compound	symmetry	method	result
LuSi2	I41/amd, No. 141	PET-OMat-S (machine-learned potential)	volume of the unit cell (12 atoms) 221.9 Å³
Pb5SnTe6	P-3m1, No. 164	GFN1-xTB (tight binding)	volume of the unit cell 351.6 Å³; number of formula units Z 1
AuAl5Po8	P-42m, No. 111	r2SCAN+rVV10	cell volume V (14 atoms) 470.1 Å³
SnPtS2Se2	P3m1	MACE-MPA-0+D3(BJ) (machine-learned potential)	volume of the unit cell (Z = 2) 266.1 Å³; volume per atom 22.18 Å³
MoNi7	Fm-3m	PBEsol	cell volume (32 atoms) 350.7 Å³
Rh2WO7	P-1, No. 2	r2SCAN+rVV10	unit cell volume (20 atoms) 214.2 Å³
HfTa3Nb2C6	P3m1, No. 156	revTPSS	cell volume V 136.0 Å³; number of atoms in the cell 12
LaOI	P4/nmm, No. 129	PET-MAD-S 1.6+D3(BJ) (machine-learned potential)	volume of the conventional unit cell (6 atoms) 153.9 Å³; volume per atom 25.65 Å³